First-principles data

C20H39N5O7 in P1 | r2SCAN+rVV10 | hole mass (at 4° from a) 4.8 m_e | hole mass (at 9° from b) 22 m_e